First-principles data

Co3Te4 [C2/m] by r²SCAN -> NN Co–Te separation 2.54 Å
KZrVO5 [C2/c] by r²SCAN -> NN V–O separation 1.71 Å, NN Zr–O separation 2.00 Å, NN K–O separation 2.55 Å
Sr2BeGe2O7 [P-42_1m] by r²SCAN -> NN Be–O separation 1.67 Å, NN Ge–O separation 1.72 Å, NN Sr–O separation 2.46 Å
CaYMg30O32 [P4/mmm] by r²SCAN -> NN Mg–O separation 2.03 Å, NN Y–O separation 2.20 Å, NN Ca–O separation 2.24 Å
MnCo5 [Cmmm] by r²SCAN -> closest Co–Co contact distance 2.40 Å, NN Mn–Co separation 2.45 Å
Nb2V4W3 [P-3m1] by r²SCAN -> NN Nb–V separation 2.66 Å, NN V–W separation 2.66 Å, closest V–V contact distance 2.67 Å
Sc4AuC2 [Cmcm] by r²SCAN -> NN Sc–C separation 2.28 Å, NN Sc–Au separation 2.74 Å
RbUBS4 [P2_1/m] by r²SCAN -> NN B–S separation 1.93 Å, NN U–S separation 2.66 Å, NN Rb–S separation 3.37 Å
Y2Nb3Si4 [P21/c] by r²SCAN -> closest Si–Si contact distance 2.47 Å, NN Nb–Si separation 2.58 Å, NN Y–Si separation 2.84 Å
K8AlSb4 [Fd-3m] by r²SCAN+rVV10 -> NN Al–Sb separation 2.79 Å, NN K–Al separation 3.48 Å, NN K–Sb separation 3.60 Å
CeCdBi2 [I4/mmm] by r²SCAN+rVV10 -> NN Cd–Bi separation 3.10 Å, closest Bi–Bi contact distance 3.31 Å, NN Ce–Bi separation 3.34 Å
Zr8Fe2Pd [C2/m] by r²SCAN -> NN Zr–Fe separation 2.32 Å, NN Zr–Pd separation 2.82 Å
Cs6Fe2O5 [Cm] by r²SCAN+U+rVV10 -> NN Fe–O separation 1.87 Å, NN Cs–O separation 2.86 Å
Li2Co12P7 [P-6] by r²SCAN -> NN Co–P separation 2.11 Å, NN Li–P separation 2.69 Å
YFe2C2 [I4/mmm] by r²SCAN -> NN Fe–C separation 1.91 Å, NN Y–C separation 2.87 Å
BaHfGeO5 [C2/c] by r²SCAN -> NN Ge–O separation 1.77 Å, NN Hf–O separation 2.00 Å, NN Ba–O separation 2.55 Å
BaCo2Al3 [Cmcm] by r²SCAN -> NN Co–Al separation 2.49 Å, NN Ba–Al separation 3.34 Å
V7W6 [R-3m] by r²SCAN -> closest V–V contact distance 2.43 Å, closest W–W contact distance 2.49 Å, NN V–W separation 2.75 Å
Ba2PdCuSb2 [P-6m2] by r²SCAN+rVV10 -> NN Cu–Sb separation 2.64 Å, NN Pd–Sb separation 2.64 Å, NN Ba–Pd separation 3.56 Å
Tl4Zn3F10 [I4/mmm] by r²SCAN -> NN Zn–F separation 1.99 Å, NN Tl–F separation 2.90 Å
CdFeF5 [C2/c] by r²SCAN+U -> NN Fe–F separation 1.89 Å, NN Cd–F separation 2.15 Å
ScHfAu [C2/m] by r²SCAN -> NN Hf–Au separation 2.81 Å, NN Sc–Au separation 2.88 Å
CeCl3·7H2O [P-1] by r²SCAN+rVV10 -> NN O–H separation 0.97 Å, NN H–Cl separation 2.04 Å, NN Ce–O separation 2.50 Å
Mg2NiAg [P4/mmm] by r²SCAN -> NN Mg–Ni separation 2.64 Å, NN Mg–Ag separation 2.87 Å